Simulation summary

1. tetragonal Ta₇SrO₉ [P4/mmm, no. 123]: r²SCAN magnetic moment 0.00 μB/formula unit